{"formula": "BaCoO₂", "sg": "C2/c", "xc": "DFT (r2SCAN)", "cell volume [Å³]": 529.3, "number of atoms in the cell": 32}
{"formula": "anti-CdI2-type Ti2O", "sg": "P-3m1", "xc": "PET-OMAD-S (machine-learned potential)", "cell volume (Z = 1) [Å³]": 35.63}